Calculated properties

GGA-PBEsol gives HfNb$_3$B$_8$ (P6/mmm) an elastic constant C33 of 460.6 GPa, an elastic constant C44 of 249.3 GPa, a highest zone-centre vibration of the computed cell of 813.8 cm⁻¹, a Poisson's ratio (Hill average) of 0.191, a longitudinal speed of sound in a polycrystal of 8.565 km/s and a transverse speed of sound in a polycrystal of 5.294 km/s.
r²SCAN+rVV10 predicts that LiYCl$_4$ (P2/c) has a density of 3.04 g/cm³, an energy above competing phases of 27 meV/atom and a cohesive energy of 4.35 eV/atom.
HSE06+D3 gives BiOBr (Cmcm) a magnetic moment of 0.00 μB per atom.
r²SCAN gives CsWF$_7$ (Pa$\bar{3}$) a magnetic moment of 0.00 μB per atom.
PBEsol+DMFT at 600 K, paramagnetic gives LiMnAlAs$_2$ (P$\bar{4}$m2) (double counting: following, kelvin: 600) a paramagnet's gap by DMFT of 1.0 eV, a paramagnet's largest lasting local moment along one axis by DMFT of 4.5 μB and a largest instantaneous local moment along one axis by DMFT of 4.59 μB.
PBEsol+DMFT at 600 K gives Li$_3$Ni$_4$MnO$_8$ (P$\bar{1}$) (double counting: following, kelvin: 600) a magnetic ions' share of the states at the poorer edge of the gap by DMFT, taken as 0 if there is no gap or a wide band sets it of 19 %.
phonons alone in r²SCAN, at 300 K predicts that Ti$_2$MnBe (Fm$\bar{3}$m) has a mean free path of electrons at 300 K in r2SCAN of 6.3 nm.
r²SCAN+rVV10 predicts that Ca$_3$In$_2$N$_3$ (I4/mmm) has a density of 4.66 g/cm³, a cohesive energy of 3.98 eV/atom and a states at Fermi level of 0.239 per eV per atom.
vdW-DF-cx gives fluorite-type LuH$_2$ (Fm$\bar{3}$m) (biaxially strained by +0.75% in the (001) plane) a lowest optical phonon at the zone centre (negative if imaginary) of 995.3 cm⁻¹.
GGA-PBE predicts that CuBeS$_2$ (I$\bar{4}$2d) has a formation energy of -0.56 eV per atom.
r²SCAN gives TiGeSb (P4/nmm) a resistivity times mean free path, ρλ (along c) of 50.26 10⁻¹⁶ Ω m².
r²SCAN predicts that Si$_2$CSn (Fmm2) (+1% [001] uniaxial strain) has a longest distance from C to its first shell of neighbours of 1.920 Å and a mean transverse strain of -0.230 %.